DFT results

Formula	Symmetry	Case	Method	E$_{ad}$ of C using RPBE [eV]	E$_{ad}$ of O using RPBE [eV]	Carbon adsorption energy minus oxygen adsorption energy calculated with the RPBE functional [eV]
Co$_4$MnNb (1 1 1)	No. 216	slab: large	RPBE	1.66	-1.31	2.968